Calculated properties

crystal & symmetry & method & energy above hull [meV/atom] & cohesive energy [eV/atom] & states at Fermi level [per eV per atom] & unenhanced Sommerfeld coefficient [mJ/(mol K²)] & density [g/cm³] \\
\hline
CaY$_{2}$Zn$_{2}$ & P4/mbm & r²SCAN & 79 & 2.88 & 0.84 & 9.95 & 4.45 \\